DFT results

InPuCl5 [C2/c]
functional: r2SCAN+rVV10
volume magnetization μ_0M: 0.23 T

orthorhombic Ni14IrCu [Amm2]
functional: DFT (r2SCAN)
volume magnetization μ_0M: 0.71 T
spin polarization at the Fermi level: -72 %

Mg2MnPuO6 [R3]
functional: r2SCAN+U
volume magnetization μ_0M: 0.73 T

orthorhombic Y2Mg3Ag [Pmm2]
functional: DFT (r2SCAN)
volume magnetization μ_0M: 0.035 T
spin polarization at the Fermi level: 15 %

trigonal RbInUCl6 [P-31c]
functional: r2SCAN+U
volume magnetization μ_0M: 0.070 T

rhombohedral Sc6PuO12 [R-3]
functional: r2SCAN+U
volume magnetization μ_0M: 0.10 T

trigonal GdCoTeO6 [P-31c]
functional: r2SCAN+U
volume magnetization μ_0M: 0.75 T

hexagonal Y5Pb3 [P6_3/mcm]
functional: DFT (r2SCAN)
volume magnetization μ_0M: 0.020 T
spin polarization at the Fermi level: 2 %

Zr3MnRh2 [Cmmm]
functional: DFT (r2SCAN)
volume magnetization μ_0M: 0.26 T
spin polarization at the Fermi level: -10 %

CeRh2Si [Cmcm]
functional: DFT (r2SCAN)
volume magnetization μ_0M: 0.13 T
spin polarization at the Fermi level: 65 %

rhombohedral TaV3Ru4 [R-3m]
functional: DFT (r2SCAN)
volume magnetization μ_0M: 0.33 T
spin polarization at the Fermi level: 61 %

monoclinic Fe3CoPd4 [C2/m]
functional: DFT (r2SCAN)
volume magnetization μ_0M: 1.39 T
spin polarization at the Fermi level: -42 %

monoclinic Sr2FeUO6 [P2_1/c]
functional: r2SCAN+U
volume magnetization μ_0M: 0.00 T
energy gain of the FM state over the most stable alternative spin configuration: -1 meV per magnetic atom

FeCo3 [Fm-3m]
functional: DFT (r2SCAN)
volume magnetization μ_0M: 2.24 T
spin polarization at the Fermi level: -71 %

rhombohedral Cu3V4Te8 [R3m]
functional: DFT (r2SCAN)
volume magnetization μ_0M: 0.25 T
spin polarization at the Fermi level: 66 %

monoclinic K2NpCl7 [C2/c]
functional: r2SCAN+U
volume magnetization μ_0M: 0.073 T